Formula & Symmetry & Case & Functional & Result \\
\hline
KInC2O6 & R-3 & - & SevenNet-0 (machine-learned potential) & lowest optical phonon frequency at Γ (imaginary shown as negative) 93.43 cm-1 \\
Nb2Ta3 & C2/m & - & hybrid DFT (HSE06) & lowest optical phonon frequency at Γ (imaginary shown as negative) 66.11 cm-1 \\
ZrNiGeSi & Pmn21 & - & DFT (PBEsol) & lowest optical phonon frequency at Γ (imaginary shown as negative) 65.11 cm-1; dimensionless electron–phonon coupling λ_el-ph 0.286; electronic mean free path at T = 300 K 6.579 nm \\
Pb5Sb2OTe & P4/mmm & - & DFT (r2SCAN) & lowest optical phonon frequency at Γ (imaginary shown as negative) -124.6 cm-1 \\
KNaSnF6 & P312 & - & hybrid DFT (HSE06) & lowest optical phonon frequency at Γ (imaginary shown as negative) 72.85 cm-1 \\
Ag3PdNi & P2/m & at p = 8 GPa & DFT (PBEsol) & lowest optical phonon frequency at Γ (imaginary shown as negative) 58.66 cm-1 \\
ZrTiBSe & R3m & - & DFT (PBEsol) & lowest optical phonon frequency at Γ (imaginary shown as negative) 178.3 cm-1; phonon-induced electrical resistivity parallel to the basal plane at 300 K 28.30 micro-ohm cm; phonon-induced electrical resistivity in the c direction at 300 K 75.10 micro-ohm cm; dimensionless electron–phonon coupling λ_el-ph 0.385; electronic mean free path at T = 300 K 4.565 nm \\
InGa3As4 & Pmm2 & +1% biaxial strain in (010), no Poisson relaxation & hybrid DFT (HSE06) & lowest optical phonon frequency at Γ (imaginary shown as negative) 61.19 cm-1 \\